First-principles data

BaSr2In2O6 in I4mm by HSE06 → theoretical bandgap 2.2 eV
CsCl-type ErMg (110)/tetragonal CdZnTe2 (100) [zincblende (110)] by r2SCAN+rVV10 (remark: this method failed a lab check: work of separation) → work of interfacial separation 1.52 J m⁻²
Ba3MgGe2 in Ibam by r²SCAN → Mg–Ge nearest-neighbor distance 2.91 Å, Ba–Ge nearest-neighbor distance 3.29 Å
Na2IrAgH6 in P-3m1 by r²SCAN → zz component of the Na electric-field-gradient tensor in its principal axis system 1.35 ×10²¹ V/m², ηQ(Na) 0.00, size of the Na NMR quadrupolar coupling CQ 3.40 MHz, Na NQR frequency ν_NQR (highest line) 1.70 MHz, zz component of the Ag electric-field-gradient tensor in its principal axis system -22.2 ×10²¹ V/m², ηQ(Ag) 0.00
Ccce AuSn4(001) on R-3m CdCl2(0001) by r2SCAN+rVV10 with HSE06 band edges (remark: this method failed a lab check: a barrier's change between two metals on one substrate) → barrier height ΦBn 0.40 eV, barrier height ΦBp 4.46 eV
Dy2SiO4Se in No. 57 by r²SCAN (remark: 4f levels left out) → convex hull distance ΔE_hull 0.0 meV/atom, ρ 7.37 g/cm³; vs experimental value: density = 7.25 g/cm³ (orthorhombic, calculated from lattice parameters, X-ray)
Cu5Zn intermetallic in No. 12 by r²SCAN (remark: metallic, and in good metals electrons carry most of the heat) → B/G 2.89, vl 4.99 km/s, S-wave velocity VS 2.43 km/s, mean sound velocity vm 2.73 km/s, Debye temperature 357 K, minimum lattice thermal conductivity 1.1 W/m·K
c-BN (110) with a BePd overlayer by r²SCAN → interfacial energy γ 3.77 J m⁻²
titanium technetium oxide (Ti2TcO6) in No. 136 by r2SCAN+U → maximum atomic magnetic moment μ_max 1.66 μB, saturation magnetization 0.00 T, lowest energy among non-FM spin configurations, referenced to FM -18.6 meV per magnetic atom
ruthenium aluminum silicide (Ru4AlSi3) in No. 123 by r²SCAN → formation energy -0.7 eV/atom
C10H6Se2 in No. 2, biaxially strained by +2% in the (001) plane, cell otherwise fixed by rVV10 → energy difference ΔE with respect to the unstrained lattice 0.768 meV/atom, mean biaxial stress (tension positive) 0.525 GPa
niobium tungsten oxide (Nb2W2O11) in No. 166 by rVV10 → formation energy -2.5 eV/atom
K2CaHgBiAs in No. 26 by r2SCAN+rVV10 → average volume per atom 30 Å^3/atom
Ruddlesden–Popper Nd2Ti2O5S2 by r²SCAN → average electron effective mass 0.93 m₀
LaY2P3 in P-3m1 by r²SCAN → Y–P nearest-neighbor distance 2.87 Å, La–P nearest-neighbor distance 2.98 Å
Ho(OH)2Cl in No. 11, calculated at 300 K by r2SCAN+rVV10 → median group velocity of heat-carrying phonons along the direction of highest thermal conductivity 1.9 km/s, κ-weighted median phonon lifetime for transport along the most conductive direction 6.9 ps